{"compound": "rhombohedral GaNb₄Te₈", "space_group": "R3m, No. 160", "method": "r2SCAN+rVV10", "mean atoms-in-molecules (AIM) basin volume for Ga [Å3]": 18.3, "mean atoms-in-molecules (AIM) basin volume for Nb [Å3]": 16.0, "mean atoms-in-molecules (AIM) basin volume for Te [Å3]": 33.6}
{"compound": "rhombohedral YScAsSe", "space_group": "R3m, No. 160", "method": "r2SCAN", "abs. cross section per particle volume (small sphere in water, 400–700 nm) [μm²/μm³]": 10, "abs. cross section per particle volume (small sphere in water, 700–1350 nm) [μm²/μm³]": 9.4}